Q: What does r2SCAN meta-GGA give for La₄Si₇ (space group C222₁)?
A: The ΔE_hull is 2 meV atom⁻¹, the crystal binding energy relative to isolated atoms is 5.14 eV/atom, the electronic density of states at the Fermi level N(EF) is 0.45 per eV per atom, the γ_band is 11.7 mJ/(mol K²) and the ρ is 4.90 g cm⁻³.

Task: estimate the r2SCAN meta-GGA result for In₄AuTi₅ (space group P4/mmm).
Answer: ΔE_hull 18 meV atom⁻¹, crystal binding energy relative to isolated atoms 3.94 eV/atom, electronic density of states at the Fermi level N(EF) 0.58 per eV per atom, γ_band 13.6 mJ/(mol K²), ρ 7.99 g cm⁻³ and formation energy with SOC -0.312 eV/atom

Task: estimate the r2SCAN meta-GGA result for CuNb₃N (space group Cmcm).
Answer: ΔE_hull 69 meV atom⁻¹, crystal binding energy relative to isolated atoms 6.18 eV/atom, electronic density of states at the Fermi level N(EF) 0.65 per eV per atom, γ_band 7.65 mJ/(mol K²) and ρ 8.38 g cm⁻³

Task: estimate the r2SCAN meta-GGA result for Ag₂Cu (space group I4/mmm).
Answer: ΔE_hull 62 meV atom⁻¹, crystal binding energy relative to isolated atoms 3.15 eV/atom, electronic density of states at the Fermi level N(EF) 0.27 per eV per atom, γ_band 1.92 mJ/(mol K²) and ρ 10.08 g cm⁻³

Task: estimate the r2SCAN meta-GGA result for Zn₅Cu₂Pt (space group I4/mmm).
Answer: ΔE_hull 20 meV atom⁻¹, crystal binding energy relative to isolated atoms 2.86 eV/atom, electronic density of states at the Fermi level N(EF) 0.25 per eV per atom, γ_band 4.72 mJ/(mol K²), ρ 10.2 g cm⁻³ and formation energy with SOC -0.247 eV/atom

Task: estimate the r2SCAN meta-GGA result for Ag₂MgBa₂ (space group P4/mbm).
Answer: ΔE_hull 40 meV atom⁻¹, crystal binding energy relative to isolated atoms 2.50 eV/atom, electronic density of states at the Fermi level N(EF) 0.71 per eV per atom, γ_band 8.30 mJ/(mol K²) and ρ 5.07 g cm⁻³

Q: What does r2SCAN meta-GGA give for AlRhLa (space group Pbcm)?
A: The ΔE_hull is 20 meV atom⁻¹, the crystal binding energy relative to isolated atoms is 5.17 eV/atom, the electronic density of states at the Fermi level N(EF) is 0.48 per eV per atom, the γ_band is 3.42 mJ/(mol K²) and the ρ is 6.94 g cm⁻³.

Task: estimate the r2SCAN meta-GGA result for Au₄NbTi (space group P4/mmm).
Answer: ΔE_hull 68 meV atom⁻¹, crystal binding energy relative to isolated atoms 4.39 eV/atom, electronic density of states at the Fermi level N(EF) 0.68 per eV per atom, γ_band 9.66 mJ/(mol K²), ρ 14.83 g cm⁻³ and formation energy with SOC -0.285 eV/atom

Task: estimate the r2SCAN meta-GGA result for BiRh₃ (space group Pm3̄m).
Answer: ΔE_hull 89 meV atom⁻¹, crystal binding energy relative to isolated atoms 4.66 eV/atom, electronic density of states at the Fermi level N(EF) 0.41 per eV per atom, γ_band 3.84 mJ/(mol K²), ρ 13.43 g cm⁻³ and formation energy with SOC 0.057 eV/atom

Task: estimate the r²SCAN+U+rVV10 result for Cr₂TlRb₃Br₉ (space group P3̄m1).
Answer: ΔE_hull 63 meV atom⁻¹, electronic density of states at the Fermi level N(EF) 0.08 per eV per atom, γ_band 2.7 mJ/(mol K²), ρ 4.33 g cm⁻³ and formation energy with SOC -1.336 eV/atom

Q: What does r²SCAN+rVV10 give for La₃Te₅ (space group P6₃/mcm)?
A: The ΔE_hull is 38 meV atom⁻¹, the crystal binding energy relative to isolated atoms is 4.91 eV/atom, the electronic density of states at the Fermi level N(EF) is 0.06 per eV per atom, the γ_band is 1.12 mJ/(mol K²), the ρ is 6.70 g cm⁻³ and the formation energy with SOC is -1.751 eV/atom.

Task: estimate the r2SCAN meta-GGA result for Ag₂Pt₁₅La₂ (space group R3̄m).
Answer: ΔE_hull 24 meV atom⁻¹, crystal binding energy relative to isolated atoms 5.72 eV/atom, electronic density of states at the Fermi level N(EF) 0.69 per eV per atom, γ_band 31.0 mJ/(mol K²), ρ 16.93 g cm⁻³ and formation energy with SOC -0.497 eV/atom

Task: estimate the r2SCAN meta-GGA result for Sn₂CoSc₂ (space group I4₁/amd).
Answer: ΔE_hull 69 meV atom⁻¹, crystal binding energy relative to isolated atoms 4.35 eV/atom, electronic density of states at the Fermi level N(EF) 0.31 per eV per atom, γ_band 3.65 mJ/(mol K²), ρ 6.34 g cm⁻³ and formation energy with SOC -0.494 eV/atom

Task: estimate the r2SCAN meta-GGA result for ScB₉N (space group R3̄m).
Answer: ΔE_hull 0.0 meV atom⁻¹, crystal binding energy relative to isolated atoms 6.42 eV/atom, electronic density of states at the Fermi level N(EF) 0.08 per eV per atom, γ_band 2.2 mJ/(mol K²) and ρ 2.99 g cm⁻³

Q: What does r2SCAN meta-GGA give for Al₉Fe₂Ba (space group P6/mmm)?
A: The ΔE_hull is 0.0 meV atom⁻¹, the crystal binding energy relative to isolated atoms is 3.91 eV/atom, the electronic density of states at the Fermi level N(EF) is 0.46 per eV per atom, the γ_band is 13.1 mJ/(mol K²) and the ρ is 3.76 g cm⁻³.
Experimentally, it has a density of 3.64 g/cm³ (single crystal, measured density).

Task: estimate the r2SCAN meta-GGA result for Ir₄RuTi₅ (space group P4/mmm).
Answer: ΔE_hull 76 meV atom⁻¹, crystal binding energy relative to isolated atoms 6.68 eV/atom, electronic density of states at the Fermi level N(EF) 0.91 per eV per atom, γ_band 21.5 mJ/(mol K²), ρ 12.42 g cm⁻³ and formation energy with SOC -0.855 eV/atom